Computed values

formula  method  interface energy [J/m²]
film of Ta2Co on GaAs (001)  r2SCAN  0.87